r²SCAN+rVV10 run on YCuNiS4 (Cm) finished: maximum magnetic moment on an individual atom = 1.24 μ_B, spontaneous magnetization = 0.00 T, Fermi-level spin polarization magnitude = 0.00 %, energy of the lowest non-ferromagnetic order relative to the ferromagnetic state = -26 meV per magnetic atom